Simulation summary

[DFT-r2SCAN] Y2CoB6 in Pbam: magnetic moment = 0.00 μB/atom
[DFT-r2SCAN] Ac2BeO4 in Pnma: magnetic moment = 0.00 μB/atom